Computed values

CaMgP2Pt2 (space group P-3m1) was studied in DFT-r2SCAN, where its magnetic moment per atom equals 0.00 μ_B/atom.
ordered Mg0.25Hg0.75As4 (space group P1) was studied in DFT-r2SCAN, where its bulk modulus B0 equals 39 GPa.
Mg3Nb2O8 (space group C2/m) was studied in DFT-PBEsol, where its shear modulus (VRH average) equals 53.78 GPa, its modulus of elasticity (Hill average) equals 139.6 GPa, its median photon energy of the optical transitions equals 8.078 eV, its Hill-averaged Poisson ratio equals 0.298 and its vL (polycrystal) equals 6.664 km/s.
Within r2SCAN+rVV10, AtSb5Sr8 (space group I-4) is found to have a Vzz at the At nucleus of 4.40 ×10²¹ V/m² and a η of the EFG at At of 0.00.
Within DFT-r2SCAN, Mn2SnTi2 (space group Cmmm) is found to have a modulus of the Ti atomic spin moment with SO coupling of 0.97 Bohr magnetons, a modulus of the Mn atomic spin moment with SO coupling of 3.21 Bohr magnetons and a net spin moment with SOC of 4.10 μB per formula unit.
Within DFT-r2SCAN, full-Heusler Co2GaZr (space group Fm-3m) is found to have a partial DOS of Co 3d states at EF per eV and Co atom of 0.25, a partial DOS of Zr 4d states at EF per eV and Zr atom of 0.22, a partial DOS of Ga 4s states at EF per eV and Ga atom of 0.009 and a partial DOS of Ga 4p states at EF per eV and Ga atom of 0.17.
RhSb2Zr6 (space group P-62m) was studied in DFT-r2SCAN, where its bulk modulus B0 equals 124 GPa.
RbSc3In3(NO2)F20 (space group Pm) was studied in DFT-r2SCAN, where its mass per unit volume equals 4.01 g cm⁻³, its energy relative to competing phases equals 9 meV per atom and its cohesive energy Ec equals 4.70 eV atom⁻¹.
When Sr2GeSe4 (orthorhombic) is measured, the density is 4.66 g/cm³ (X-ray density from lattice parameters). Sr2GeSe4 (space group P21) was studied in r2SCAN+rVV10, where its energy above the convex hull equals 7 meV per atom, its cohesive energy Ec equals 4.19 eV atom⁻¹ and its mass per unit volume equals 4.71 g cm⁻³.
LiScTe2(01-11) surface (space group P-3m1) was studied in r2SCAN+rVV10, where its surface energy equals 0.56 J m⁻².
GeCPH6Cl3 (space group P1) was studied in r2SCAN+rVV10, where its energy above the convex hull equals 0.0 meV per atom, its cohesive energy Ec equals 3.27 eV atom⁻¹ and its mass per unit volume equals 2.12 g cm⁻³.
Within DFT-r2SCAN, AgNiPtO4 (space group Imma) is found to have a site-averaged Ni spin moment (incl. induced contributions) of 1 Bohr magnetons.